Simulation summary

formula & space group & case & theory & remark & result \\
\hline
Zn$_{2}$MgWO$_{6}$ & I4/m & - & PET-MAD-S 1.6 (machine-learned potential) & - & lowest optical phonon at the zone centre (negative if imaginary) -289.0 cm⁻¹ \\
half-Heusler LuPdSb & - & - & LAK & - & lowest optical phonon at the zone centre (negative if imaginary) 134.3 cm⁻¹ \\
B1 TaC & - & (001) biaxial strain, ε = +1.6% & r²SCAN & - & lowest optical phonon at the zone centre (negative if imaginary) 485.6 cm⁻¹ \\
InGaPSb & P3m1 & cell parameters taken from InGaAsSb & GGA-PBEsol & - & lowest optical phonon at the zone centre (negative if imaginary) 47.11 cm⁻¹ \\
CaCP2 & R-3m & - & GGA-PBEsol & - & lowest optical phonon at the zone centre (negative if imaginary) 133.9 cm⁻¹ \\
fluorite-type SrF$_{2}$ & - & P = 12 GPa & DFT-LDA & - & lowest optical phonon at the zone centre (negative if imaginary) 305.2 cm⁻¹ \\
ScCu$_{2}$AlO$_{4}$ & P$\bar{3}$m1 & - & DFT-LDA & - & lowest optical phonon at the zone centre (negative if imaginary) 59.83 cm⁻¹; mean electronic relative permittivity 5.902 \\
LiBGeO4 & I-4 & - & GGA-PBEsol & - & lowest optical phonon at the zone centre (negative if imaginary) 230.9 cm⁻¹; mean lattice thermal conductivity at 300 K 19.43 W/(m K); lattice thermal conductivity across the c axis at 300 K 19.64 W/(m K); lattice thermal conductivity along the c axis at 300 K 19.00 W/(m K); mean lattice thermal conductivity at 300 K with a single isotope of each element 20.19 W/(m K) \\
Mo$_{3}$Ag & Pm$\bar{3}$m & - & r²SCAN & - & lowest optical phonon at the zone centre (negative if imaginary) 155.8 cm⁻¹; electron-phonon coupling constant λ 0.492; electrons' mean free path at 300 K 7.009 nm \\
TiTaAl2 & P4/mmm & - & GGA-PBE & - & lowest optical phonon at the zone centre (negative if imaginary) 128.3 cm⁻¹ \\
zinc-blende GaAs & F-43m & +2.4% uniaxial strain along [110], other dimensions held & GFN1-xTB (tight binding) & - & lowest optical phonon at the zone centre (negative if imaginary) 198.0 cm⁻¹ \\
cubic Na$_{3}$SbSe$_{4}$ & I$\bar{4}$3m & (001) biaxial strain, ε = +1.5% & GGA-PBEsol & - & lowest optical phonon at the zone centre (negative if imaginary) 55.38 cm⁻¹ \\
BN & Fmm2 & under uniaxial strain of -3% in the [001] direction & rev-vdW-DF2 & - & lowest optical phonon at the zone centre (negative if imaginary) 735.8 cm⁻¹ \\
TiMo$_{3}$ & Cmmm & - & GGA-PBE & - & lowest optical phonon at the zone centre (negative if imaginary) 104.9 cm⁻¹ \\
HfTi$_{3}$Se$_{8}$ & I$\bar{4}$2m & - & GFN1-xTB (tight binding) & doubtful & lowest optical phonon at the zone centre (negative if imaginary) 66.35 cm⁻¹ \\
B$_{3}$N$_{2}$P & Imm2 & - & PET-OMAD-S (machine-learned potential) & - & lowest optical phonon at the zone centre (negative if imaginary) 369.2 cm⁻¹ \\
α-Hf & - & applied [1$\bar{1}$00]–[11$\bar{2}$0] shear of +4.5% & r²SCAN & - & lowest optical phonon at the zone centre (negative if imaginary) 86.14 cm⁻¹ \\
fluorite-type AuGa$_{2}$ & - & under uniaxial strain of +1.2% in the [001] direction & CHGNet 0.3.0 (machine-learned potential) & - & lowest optical phonon at the zone centre (negative if imaginary) 43.77 cm⁻¹ \\
LiAsF$_{6}$ & R$\bar{3}$ & - & PET-OMAD-S (machine-learned potential) & - & lowest optical phonon at the zone centre (negative if imaginary) 85.28 cm⁻¹ \\
CaZnO$_{2}$ & C2/m & - & GGA-PBEsol & - & lowest optical phonon at the zone centre (negative if imaginary) -93.37 cm⁻¹; mean electronic relative permittivity 4.507; long-wavelength refractive index (mean over directions) 2.123 \\
white tin (Sn) & - & P = 4.5 GPa & GFN1-xTB (tight binding) & - & lowest optical phonon at the zone centre (negative if imaginary) -52.58 cm⁻¹ \\
TiAgGa$_{2}$ & P$\bar{6}$m2 & - & PET-OMat-S (machine-learned potential) & - & lowest optical phonon at the zone centre (negative if imaginary) 78.23 cm⁻¹ \\
InAlP2 & P-4m2 & -2.4% uniaxial strain along [100] & GGA-PBEsol & - & lowest optical phonon at the zone centre (negative if imaginary) 93.28 cm⁻¹; mean lattice thermal conductivity at 300 K 33.79 W/(m K); lattice thermal conductivity across the c axis at 300 K 36.48 W/(m K); lattice thermal conductivity along the c axis at 300 K 28.42 W/(m K); mean lattice thermal conductivity at 300 K with a single isotope of each element 33.88 W/(m K) \\
Ni$_{2}$AgGe & Fm$\bar{3}$m & - & GGA-PBEsol & - & lowest optical phonon at the zone centre (negative if imaginary) 157.5 cm⁻¹ \\
TiCoCu$_{2}$Al$_{8}$ & P422 & - & SevenNet-0 (machine-learned potential) & - & lowest optical phonon at the zone centre (negative if imaginary) 46.07 cm⁻¹ \\
IrPtAg$_{2}$ & P4/mmm & - & PET-OMat-S (machine-learned potential) & - & lowest optical phonon at the zone centre (negative if imaginary) 52.67 cm⁻¹ \\
YAlN$_{2}$ & P3m1 & - & PET-MAD-S 1.6 (machine-learned potential) & - & lowest optical phonon at the zone centre (negative if imaginary) 176.4 cm⁻¹ \\
WRu2Al & Fm-3m & - & DFT-LDA & - & lowest optical phonon at the zone centre (negative if imaginary) 150.4 cm⁻¹ \\
MoAl$_{2}$ & P6/mmm & - & r²SCAN+SOC & - & lowest optical phonon at the zone centre (negative if imaginary) -60.22 cm⁻¹ \\
antifluorite Na$_{2}$Te & - & - & r²SCAN & - & lowest optical phonon at the zone centre (negative if imaginary) 141.5 cm⁻¹ \\
KAuSeO$_{6}$ & P312 & P = 12 GPa & GGA-PBE & - & lowest optical phonon at the zone centre (negative if imaginary) 175.9 cm⁻¹; mean electronic relative permittivity 5.295; long-wavelength refractive index (mean over directions) 2.301 \\
zinc-blende CuCl & - & under uniaxial strain of -1% in the [001] direction & MACE-MPA-0 (machine-learned potential) & - & lowest optical phonon at the zone centre (negative if imaginary) 142.1 cm⁻¹ \\